Computed values

Within r2SCAN+DMFT at 600 K with a fixed double counting, ReMn (Pmc2₁) (double counting: fixed, bands: r2scan, kelvin: 600) is found to have a magnetic ions' share of the states at the poorer edge of the gap by DMFT, taken as 0 if there is no gap or a wide band sets it of 0.00 %.
Mn₅Co₃ (Cmmm) was studied in PBEsol+DMFT at 600 K with a fixed double counting, where its magnetic ions' share of the states at the poorer edge of the gap by DMFT, taken as 0 if there is no gap or a wide band sets it equals 0.00 %.
AcFeNi₂ (R3̄m) (double counting: fixed, bands: r2scan, kelvin: 600) was studied in r2SCAN+DMFT at 600 K with a fixed double counting, where its magnetic ions' share of the states at the poorer edge of the gap by DMFT, taken as 0 if there is no gap or a wide band sets it equals 0.00 %.
Within PBEsol+DMFT at 600 K, MnNb₁₂O₁₁ (I4/mmm) (double counting: following, bands: pbesol, kelvin: 600) is found to have a magnetic ions' share of the states at the poorer edge of the gap by DMFT, taken as 0 if there is no gap or a wide band sets it of 0.00 %.
Within PBEsol+DMFT at 600 K with a fixed double counting, Ti₆Ga₂C (P4/mmm) is found to have a magnetic ions' share of the states at the poorer edge of the gap by DMFT, taken as 0 if there is no gap or a wide band sets it of 0.00 %.
ZrVMo (Imma) was studied in r2SCAN+DMFT at 600 K with a fixed double counting, where its magnetic ions' share of the states at the poorer edge of the gap by DMFT, taken as 0 if there is no gap or a wide band sets it equals 0.00 %.
Within PBEsol+DMFT at 600 K with a fixed double counting, Co₃Pt (Pm3̄m) (double counting: fixed, bands: pbesol, kelvin: 600) is found to have a magnetic ions' share of the states at the poorer edge of the gap by DMFT, taken as 0 if there is no gap or a wide band sets it of 0.00 % and a mean lasting moment of the Co atoms by DMFT of 1.02 μB.
RhIn3 (P42/mnm) was studied in r2SCAN+DMFT at 600 K with a fixed double counting, where its magnetic ions' share of the states at the poorer edge of the gap by DMFT, taken as 0 if there is no gap or a wide band sets it equals 0.00 %.
CaNiN (P42/mmc) (double counting: fixed, bands: pbesol, kelvin: 600) was studied in PBEsol+DMFT at 600 K with no U on the anions and a fixed double counting, where its magnetic ions' share of the states at the poorer edge of the gap by DMFT, taken as 0 if there is no gap or a wide band sets it equals 0.00 %.
Within PBEsol+DMFT at 600 K with a fixed double counting, Mn6Ga6AlSi5 (P4mm) (double counting: fixed, bands: pbesol, kelvin: 600) is found to have a magnetic ions' share of the states at the poorer edge of the gap by DMFT, taken as 0 if there is no gap or a wide band sets it of 0.00 % and a mean lasting moment of the Mn atoms by DMFT of 0.32 μB.
Within PBEsol+DMFT at 600 K with a fixed double counting, Cr2Co4P3 (P-6) (double counting: fixed, bands: pbesol, kelvin: 600) is found to have a magnetic ions' share of the states at the poorer edge of the gap by DMFT, taken as 0 if there is no gap or a wide band sets it of 0.00 %.
Within r2SCAN+DMFT at 600 K with a fixed double counting, NiMoN₂ (Amm2) is found to have a magnetic ions' share of the states at the poorer edge of the gap by DMFT, taken as 0 if there is no gap or a wide band sets it of 0.00 %.
Within PBEsol+DMFT at 600 K with a fixed double counting, TiVNi₄Zn₂Sb₄ (P4̄2m) (double counting: fixed, bands: pbesol, kelvin: 600) is found to have a magnetic ions' share of the states at the poorer edge of the gap by DMFT, taken as 0 if there is no gap or a wide band sets it of 0.00 %.
Within r2SCAN+DMFT at 600 K with a fixed double counting, Fe₆Ge₂Si (P6̄2m) is found to have a magnetic ions' share of the states at the poorer edge of the gap by DMFT, taken as 0 if there is no gap or a wide band sets it of 0.00 %.
Mn₃GeC (Cmcm) (double counting: fixed, bands: r2scan, kelvin: 600) was studied in r2SCAN+DMFT at 600 K with a fixed double counting, where its magnetic ions' share of the states at the poorer edge of the gap by DMFT, taken as 0 if there is no gap or a wide band sets it equals 0.00 %.
inverse Heusler Mn₂CoSi was studied in r2SCAN+DMFT at 600 K with a fixed double counting, where its magnetic ions' share of the states at the poorer edge of the gap by DMFT, taken as 0 if there is no gap or a wide band sets it equals 0.00 %.
FeRu₄Al₃ (P4/mmm) (double counting: fixed, kelvin: 600) was studied in r2SCAN+DMFT at 600 K with a fixed double counting, where its magnetic ions' share of the states at the poorer edge of the gap by DMFT, taken as 0 if there is no gap or a wide band sets it equals 0.00 %.
Within PBEsol+DMFT at 600 K with a fixed double counting, Ti₆Mn₂₃ (Fm3̄m) (double counting: fixed, bands: pbesol, kelvin: 600) is found to have a magnetic ions' share of the states at the poorer edge of the gap by DMFT, taken as 0 if there is no gap or a wide band sets it of 0.00 % and a mean lasting moment of the Mn atoms by DMFT of 1.82 μB.